First-principles data

With DFT (r2SCAN), we obtain for CaPtRhO₆ (P3̄1c) a B/G of 2.33, a longitudinal speed of sound of 5.24 km s⁻¹, a speed of sound (transverse waves) of 2.74 km s⁻¹, an average speed of sound of 3.06 km s⁻¹, a Debye temperature θ_D of 390 K and a minimum lattice thermal conductivity κ_min of 1.1 W/m-K. Calculations on La₂Mg₃Ni₂Zn (Cm) with DFT (r2SCAN) (remark: metallic, and in good metals electrons carry most of the heat) yield a B/G of 2.82, a longitudinal speed of sound of 4.05 km s⁻¹, a speed of sound (transverse waves) of 1.99 km s⁻¹, an average speed of sound of 2.23 km s⁻¹, a Debye temperature θ_D of 241 K and a minimum lattice thermal conductivity κ_min of 0.58 W/m-K.